Q: What does DFT (r2SCAN) give for Ba3Si6O12N2 in R-3, no. 148?
A: The net moment is 0.00 μB per atom.

Q: What does DFT (r2SCAN) give for ZrAuGa in P-6m2, no. 187?
A: The net moment is 0.00 μB per atom.

Q: What does DFT (r2SCAN) give for Ce3ScHf2P6 in C2/m, no. 12?
A: The net moment is 0.00 μB per atom.

Q: What does DFT (r2SCAN) give for ScZr2Fe4Ge4 in Immm, no. 71?
A: The net moment is 0.00 μB per atom.

Q: What does r2SCAN+U give for K7Ba5Cu7O12 in P-1?
A: The net moment is 0.00 μB per atom.

Q: What does DFT (r2SCAN) give for Al3Si7C8N2 in P-4m2, no. 115?
A: The net moment is 0.00 μB per atom.

Q: What does DFT (r2SCAN) give for HfPd2 in I4/mmm?
A: The net moment is 0.00 μB per atom.

Q: What does DFT (r2SCAN) give for Ta6Mn5Ru in Immm?
A: The net moment is 0.00 μB per atom.

Q: What does r2SCAN+U give for Fr2LiCrF6 in P-3m1, no. 164?
A: The net moment is 0.30 μB per atom.

Task: estimate the DFT-LDA result for HfMnAu4 in P4/mmm, no. 123 (under 16 GPa pressure).
Answer: net moment 0.64 μB per atom

Q: What does DFT (r2SCAN) give for Sc3MnB7 in Cmcm, no. 63?
A: The net moment is 0.00 μB per atom.

Task: estimate the DFT (r2SCAN) result for AgBiHfTiO6 in R3, no. 146.
Answer: net moment 0.00 μB per atom

Q: What does hybrid DFT (HSE06) give for CrFe5Ir2N2 in I4/mmm, no. 139 (remark: doubtful)?
A: The net moment is 1.43 μB per atom.

Task: estimate the DFT (r2SCAN) result for TiO in P-62m, no. 189.
Answer: net moment 0.00 μB per atom

Q: What does LAK give for L12 YPd3?
A: The net moment is 0.00 μB per atom.

Task: estimate the OFR2 result for Fe7Ga in I4/mmm, no. 139.
Answer: net moment 2.11 μB per atom

Q: What does r2SCAN+U give for Ag2CuMgF6 in P21/c, no. 14?
A: The net moment is 0.00 μB per atom.

Q: What does r2SCAN+U give for Li2FeO3 in C2, no. 5?
A: The net moment is 0.00 μB per atom.

Task: estimate the r2SCAN-L result for TiMnO4 in I-4m2, no. 119.
Answer: net moment 0.50 μB per atom

Q: What does r2SCAN+U give for Li2Ni3AlO6 in C2?
A: The net moment is 0.00 μB per atom.

Q: What does DFT (r2SCAN) give for Bi4Ru6O19 in P1?
A: The net moment is 0.00 μB per atom.

Task: estimate the PBEsol+SOC result for KFeCl3 in C2/m, no. 12.
Answer: net moment 0.80 μB per atom

Q: What does DFT (r2SCAN) give for Sc3Co2 in P-3m1?
A: The net moment is 0.00 μB per atom.

Q: What does r2SCAN+U give for Li6FeBr8 in I4/mmm, no. 139?
A: The net moment is 0.00 μB per atom.

Q: What does DFT (r2SCAN) give for LiCoAs in P4/nmm, no. 129?
A: The net moment is 0.00 μB per atom.

Q: What does DFT (r2SCAN) give for AuP2O6 in C2/c, no. 15?
A: The net moment is 0.00 μB per atom.

Task: estimate the r2SCAN+rVV10 result for AcSe in Fm-3m, no. 225.
Answer: net moment 0.00 μB per atom

Task: estimate the DFT (r2SCAN) result for AlF3 in I4132, no. 214.
Answer: net moment 0.00 μB per atom

Q: What does DFT (r2SCAN) give for Ti3Mg2 in R-3m, no. 166?
A: The net moment is 0.44 μB per atom.

Q: What does MS-PBEl give for Sr2FeNbO6 in C2/m (remark: not the ground state)?
A: The net moment is 0.10 μB per atom.

Q: What does r2SCAN+U give for NiPtF6 in R-3, no. 148?
A: The net moment is 0.25 μB per atom.
As measured, NiPtF6 (R-3) has a saturation moment per atom of 0.136 μB (LiSbF6 type, 4.2 K, magnetization vs 1/H).

Q: What does DFT (r2SCAN) give for Sc3MgAl in Cmcm, no. 63?
A: The net moment is 0.19 μB per atom.